DFT results

r2SCAN+rVV10 predicts that BiY₂S in R3̄m has a number of electrons in occupied 4d states per Y atom of 2.1, a number of electrons in occupied 6s states per Bi atom of 1.6, a band center ε_6s − EF of occupied Bi states of -11.19 eV, a number of electrons in occupied 6p states per Bi atom of 3.8, a band center ε_6p − EF of occupied Bi states of -2.60 eV and a number of electrons in occupied 3p states per S atom of 4.7.